First-principles data

Ti$_2$PtSe$_6$ [#12] by r2SCAN+rVV10 -> g(E$_F$) 0.050 per eV per atom
Y5Sn13 [Immm] by r²SCAN -> g(E$_F$) 0.37 per eV per atom
Ni2Rh6Pd [C2/m] by r²SCAN -> g(E$_F$) 1.48 per eV per atom
Al$_3$AuPd$_2$ [#123] by r²SCAN -> g(E$_F$) 0.24 per eV per atom
AlRu$_2$Y$_2$ [#71] by r²SCAN -> g(E$_F$) 0.68 per eV per atom
Cu2HgMnSe4 [I-42m] by r²SCAN -> g(E$_F$) 0.37 per eV per atom
InAgSr [#62] by r²SCAN -> g(E$_F$) 0.40 per eV per atom
FeGeAsO [#26] by r²SCAN -> g(E$_F$) 0.27 per eV per atom